According to r2SCAN meta-GGA, CaLa₄Zn [P4/mmm, #123] has a resistivity times mean free path along worst axis of 36.7 ×10⁻¹⁶ Ω m².
According to r2SCAN meta-GGA, La₂MnN₄ [Pnma, #62] has a resistivity times mean free path along worst axis of 82.8 ×10⁻¹⁶ Ω m² and a spin polarisation of current of 100 %.
According to r2SCAN meta-GGA, BaGe₂Pt₂ [I4/mmm, #139] has a resistivity times mean free path along worst axis of 35.7 ×10⁻¹⁶ Ω m².
According to r2SCAN meta-GGA, Si₄Y₃Zn₂ [C2/m, #12] has a resistivity times mean free path along worst axis of 30.2 ×10⁻¹⁶ Ω m².
According to r2SCAN meta-GGA, Nb4GeC3 [P63/mmc] has a resistivity times mean free path along worst axis of 17.0 ×10⁻¹⁶ Ω m².
According to r2SCAN meta-GGA, IrPt [P4/nmm, #129] has a resistivity times mean free path along worst axis of 7.67 ×10⁻¹⁶ Ω m².
At the r2SCAN meta-GGA level, AuCTh₃ [Cmcm, #63] shows a resistivity times mean free path along worst axis of 21.7 ×10⁻¹⁶ Ω m².
According to r2SCAN meta-GGA, C₂TiV₂ [R-3m, #166] has a resistivity times mean free path along worst axis of 21.3 ×10⁻¹⁶ Ω m².